Calculated properties

| Compound | Symmetry | Theory | Result |
|---|---|---|---|
| zircon-type CrO<sub>4</sub>Pr | - | r2SCAN+U | theoretical density 4.86 g/cm^3 |
| Mg2Zr3TiC2 | P3m1 | r²SCAN | theoretical density 4.49 g/cm^3 |
| Pb<sub>15</sub>Te<sub>16</sub>Zn | #229 | HSEsol | theoretical density 8.27 g/cm^3; energy above the lowest-energy combination of other phases 36 meV atom⁻¹ |
| Sr2AlRhO6 | Fm-3m | r²SCAN | theoretical density 5.87 g/cm^3; energy above the lowest-energy combination of other phases -19 meV atom⁻¹; E<sub>coh</sub> per atom 5.39 eV/atom; density of states at the Fermi energy 0.28 per eV per atom |